copper cadmium germanium selenide in Pc, conduction electrons; r2SCAN with spin–orbit coupling (remark: The undoped crystal's own electrons and holes change the coefficient by 10 μV/K or more up to 10¹⁸ per cm³ at 600 K and up to 10¹⁹ at 900 K, and the second set's often at heavier doping and lower temperature too. Those values hang on the gap, and on giving electrons and holes the same relaxation time. r2SCAN usually makes a gap too narrow. HSE06 gives these bands a gap of 0.85 eV); highest power factor over relaxation time (300 K) 1.3 ×10¹⁰ W/(m K² s); highest power factor over relaxation time (600 K) 7.7 ×10¹⁰ W/(m K² s); highest power factor over relaxation time (900 K) 18 ×10¹⁰ W/(m K² s)
Cr2Pt9Cu in I4/mmm, I4/mmm order with 67% unlike pairs; PBEsol; magnetic moment 0.36 μB/atom
cobalt phosphoselenide in P2₁/c; r2SCAN with spin–orbit coupling (remark: The undoped crystal's own electrons and holes change the coefficient by 10 μV/K or more up to 10¹⁹ per cm³ at 600 K and up to 10²⁰ at 900 K, and the second set's often at heavier doping and lower temperature too. Those values hang on the gap, and on giving electrons and holes the same relaxation time. r2SCAN usually makes a gap too narrow. HSE06 gives these bands a gap of 0.92 eV); undoped conductivity over relaxation time (best conducting, 300 K) 0.017 ×10¹⁸ per Ω m s; undoped conductivity over relaxation time (best conducting, 600 K) 0.70 ×10¹⁸ per Ω m s; undoped conductivity over relaxation time (best conducting, 900 K) 3.0 ×10¹⁸ per Ω m s; undoped conductivity over relaxation time (second, 300 K) 0.013 ×10¹⁸ per Ω m s; undoped conductivity over relaxation time (second, 600 K) 0.54 ×10¹⁸ per Ω m s; undoped conductivity over relaxation time (second, 900 K) 2.4 ×10¹⁸ per Ω m s
intermetallic SrAgAl₂ in Cmcm; r²SCAN; volume 23.7 Å³/atom
Cd₂(SO₄)S in I4̄2d; HSE06; calculated least direct gap 4.11 eV; calculated band gap with spin-orbit coupling 4.10 eV; density 3.98 g/cm³; energy above competing phases 39 meV/atom
C₁₀H₁₀Cl₂N₂OS in P1̄; r2SCAN+rVV10 shifted to the HSE06 gap; refractive index at long wavelengths 1.84; electronic permittivity 3.37; refractive index at 589 nm 1.90; birefringence at long wavelengths 0.413; birefringence at 589 nm 0.500; Abbe number 15
Mg2Si in Fm-3m, -1% biaxial strain in the (001) plane; HSE06; calculated band gap 0.51 eV [measured: unstrained Mg2Si (cubic, Fm-3m): band gap = 0.77 eV]
intermetallic VCoGa in P6₃/mmc; r²SCAN; width of hyperbolic range 0.00 eV; mean interband ε2 from 800 to 2500 nm 53
CrNi5Cu2 in I4/mmm; r²SCAN; magnetisation 0.57 T; spin polarisation at Fermi level -24 %
francium copper antimonide Fr₂CuSb in Cmcm; r2SCAN+rVV10; energy above hull 33 meV/atom; density 6.43 g/cm³; formation energy with spin-orbit coupling -0.370 eV/atom
pyrochlore Y₂Nb₂O₇; r²SCAN; largest atomic moment 0.41 μB; magnetisation 0.00 T; size of the spin polarisation at Fermi level 0.00 %; lead of parallel spins over the best other order -111 meV per magnetic atom
intermetallic La₁₀Ga₃Bi₃ in P6̄2m; r²SCAN; states at the Fermi level 0.89 per eV per atom
strontium gallium tantalate in I4/m, antisite Ga on the Sr sublattice (Ga_{Sr}), in the growth environment that most promotes this defect; r2SCAN with HSE06 band edges; formation energy with Fermi level in mid gap 2.41 eV
Rb₂USb₃O₁₂ in R3̄m; HSE06; sizes of the largest moments within atomic spheres (O) 0.12 μB
TaNi6Tl in P4/mmm; HSE06; formation energy -0.09 eV/atom
CuZn(110)–monolayer WSe₂ interface; r2SCAN+rVV10; spacing 2.683 Å; work function of the contact 4.802 eV; change of vacuum level on adding the sheet -0.650 eV
intermetallic La₃Zn₂Ga₉ in Immm; r²SCAN; field gradient Vzz (Zn) -2.31 ×10²¹ V/m²; field gradient's asymmetry (Zn) 0.52; quadrupole coupling size (Zn) 6.80 MHz; highest NQR line (Zn) 1.95 MHz
C₂₂H₁₆F₆N₄O₈S₂U in P1̄; r2SCAN+rVV10; field gradient Vzz (U) 83.2 ×10²¹ V/m²; field gradient's asymmetry (U) 0.13; field gradient Vzz (S) -3.62 ×10²¹ V/m²; field gradient's asymmetry (S) 0.60; quadrupole coupling size (S) 6.08 MHz; highest NQR line (S) 3.22 MHz
zinc gallium aluminum selenide ZnGaAlSe₄ in I4̄; r²SCAN; refractive indices for light polarised (across c) 2.469; refractive indices for light polarised (along c) 2.499
magnesium mercury cadmium telluride MgHg₂CdTe₄ in I4̄2m, (110) slab; r²SCAN; surface energy 0.23 J/m2
yttrium scandium zirconium nitride YSc₃Zr₂N₆ in C2/m; r²SCAN; electrons per atom (filled shells, Y 4d) 1.6; band centre from the Fermi level (filled shells, Y 4d) -4.04 eV; electrons per atom (filled shells, Sc 3d) 1.5; band centre from the Fermi level (filled shells, Sc 3d) -3.83 eV; electrons per atom (filled shells, Zr 4d) 2.3; band centre from the Fermi level (filled shells, Zr 4d) -4.33 eV
yttrium nickel phosphide Y₁₂Ni₆P in Im3̄; r²SCAN; absorption of a small sphere in water (400 to 700 nm) 15 μm²/μm³; absorption of a small sphere in water (700 to 1350 nm) 6.2 μm²/μm³
Cu₂HgCl₃I in P1; HSE06; calculated band gap 1.84 eV
Na₂CuSbS₄ in Amm2, under biaxial strain of +3% in the (001) plane, other dimensions fixed; r²SCAN (remark: doubtful); density of states within about 0.2 eV of the Fermi level 0.712 states/eV per atom; energy relative to the unstrained cell 10.62 meV/atom
Fm-3m BaF2(111) on Fm-3m CaF2(110), fit 2; r2SCAN+rVV10; work of separation 0.806 J/m²; shortest distance across 2.24 Å; interface dipole 0.603 eV
Mn₉FeZnAl₄B₁₀ in Amm2, (104) slab; PBEsol; surface energy 2.54 J/m2
Li₂CdGeSe₂Te₂ in Fmm2; PET-OMat-S+D3(BJ) (machine-learned potential); lowest optical phonon at the zone centre (negative if imaginary) 36.51 cm⁻¹
BaPu(AsO₄)₂ in C2/m; r²SCAN; nearest neighbours (As–O) 1.66 Å; nearest neighbours (Pu–O) 2.18 Å; nearest neighbours (Ba–O) 2.74 Å
lanthanum bismuth oxide LaBiO₄ in C2/c, S interstitial defect (Sᵢ); r2SCAN, against HSE06's band edges; defect's acceptor level, above the valence-band top 2.36 eV
barium yttrium cobalt oxide BaYCo₂O₅ in P1; r2SCAN+U; rms displacement at 298 K (Ba, a) 0.100 Å; rms displacement at 298 K (Ba, b) 0.081 Å; rms displacement at 298 K (Ba, c) 0.082 Å; rms displacement at 298 K (Y, a) 0.074 Å; rms displacement at 298 K (Y, b) 0.070 Å; rms displacement at 298 K (Y, c) 0.071 Å
potassium thallium vanadium oxide KTlV₂O₆ in C2/c; r²SCAN; mean Bader charge (K) 0.89 e; mean Bader charge (Tl) 0.85 e; mean Bader charge (V) 2.24 e; mean Bader charge (O) -1.04 e
RaBiAtO₆ in P312; r²SCAN; field gradient Vzz (At) 0.193 ×10²¹ V/m²; field gradient's asymmetry (At) 0.00; field gradient Vzz (O) 9.40 ×10²¹ V/m²; field gradient's asymmetry (O) 0.65; quadrupole coupling size (O) 5.82 MHz; highest NQR line (O) 1.63 MHz